First-principles data

| formula | symmetry | system | method | remark | result |
|---|---|---|---|---|---|
| melt-quenched amorphous Al–Ca–Si–O–N (28 at.% Al, 8.5 at.% Ca, 5.9 at.% Si, 47.8 at.% O and 9.8 at.% N) | - | - | r2SCAN+rVV10 | a learned potential made the glass; this method failed its lab check; its conductivities tend to be low | AF thermal conductivity at 600 K 1.40 W/(m K) |
| LaGe3 | R-3m, rhombohedral | - | PBEsol | - | bulk modulus K 75 GPa |
| Pb2V5O12 | P2/c, monoclinic | - | r2SCAN+U | - | nearest-neighbour V–O distance 1.61 angstrom; nearest-neighbour Pb–O distance 2.45 angstrom |
| Na2Se5 | C2/m, monoclinic | [001], [010] shear strain component = +2.25% | PBEsol | - | median of the energy distribution of optical transitions 1.977 eV; elastic strain energy 0.221 meV/atom; σ_shear 0.114 GPa |
| Zr2CoCu | Amm2, orthorhombic | - | r2SCAN | - | nearest-neighbour Co–Cu distance 2.65 angstrom; nearest-neighbour Zr–Co distance 2.71 angstrom; nearest-neighbour Zr–Cu distance 2.71 angstrom |
| ZrNi5 | P6/mmm, hexagonal | - | r2SCAN | - | perceptual lightness L* 84; colour parameter a* 0.00; CIELAB b* (+ yellow, − blue) 5; C* 5 |
| I4/mcm Fe2B(101) on Cmcm TlI(010) | - | - | r2SCAN+rVV10 with HSE06 band edges | this method failed a lab check: a barrier's change between two metals on one substrate | Schottky barrier Φ_p 1.62 eV |
| Sc2FeNiC | P4/mmm, tetragonal | - | r2SCAN | - | ε_1 at 633 nm 3.3; imaginary part of the dielectric constant at a wavelength of 633 nm 15 |
| BaTiO3/K0.5Ag0.5SbO3 on SrTiO3(001) | - | - | a dielectric-dependent hybrid + spin-orbit coupling | this method failed a lab check: barrier for electrons | CBO (K0.5Ag0.5SbO3 − BaTiO3) -1.934 eV |
| MnFeCo14 | Cmmm, orthorhombic | - | r2SCAN | - | mean Bader effective charge Q_B of Mn 0.47 e; mean Bader effective charge Q_B of Fe 0.25 e; mean Bader effective charge Q_B of Co -0.05 e |
| CsLiZnS2 | I-4m2, tetragonal | - | rSCAN | - | E_f -1.33 eV atom⁻¹ |
| Ga2SnSe4 | Cccm, orthorhombic | - | r2SCAN+rVV10 | - | conduction-band density-of-states effective mass 0.86 m₀; CB effective density of states at room temperature 2e+19 cm^-3; gap to the next-higher conduction band 0.20 eV; hole mass 0.45 m₀; hole DOS effective mass 0.80 m₀; N_v at room temperature 1.8e+19 cm^-3 |
| Ca3Ir(CN)3 | P63/m, hexagonal | - | HSE06 + spin-orbit coupling | - | equilibrium electron-hole pair density of the undoped crystal at 900 K 5e+16 cm^-3 |
| (0001)-oriented Co5Ni surface | P-62m, hexagonal | Co2Ni-terminated, with 3 Co beneath and, on the other side, terminated by 3 Co, with Co2Ni beneath | r2SCAN | - | mean specific surface energy 2.27 J m-2; tensile surface stress averaged over both faces and all in-plane directions 2.2 N/m |
| ordered Sn1.25Ge0.75Te | Cm, monoclinic | - | LDA | - | density of states within about 0.4 eV of the Fermi energy 0.269 states/eV per atom |
| MgFeIr2 | Fm-3m | neutral Fe vacancy, 32-atom cell | AM05 | - | density of states within about 0.4 eV of the Fermi energy 0.753 states/eV per atom; near-E_F spin polarization 32.68 %; net spin magnetic moment per cell 27.1 Bohr magnetons; largest on-site spin moment 3.044 Bohr magnetons |